First-principles data

| crystal | symmetry | functional | result |
|---|---|---|---|
| ReVS3Te | #156 | optB88-vdW | volume of the unit cell 120.6 Å³; number of atoms in the cell 6 |
| zinc-blende indium monophosphide | F-43m | r²SCAN | cell volume (Z = 4) 206.0 Å³; volume per atom 25.75 Å³ |